Computed values

Compound & Symmetry & System & Method & Result \\
\hline
tetragonal Ru$_4$Pt$_3$ (110) & I4/mmm, tetragonal & thickness t = 9.5 Å & GGA-PBEsol & vacuum work function 5.27 eV \\
tetragonal Cs$_2$RbNpF$_8$ & I$\bar{4}$m2, tetragonal & - & r2SCAN+U & net spin moment 0.17 μ_B/atom \\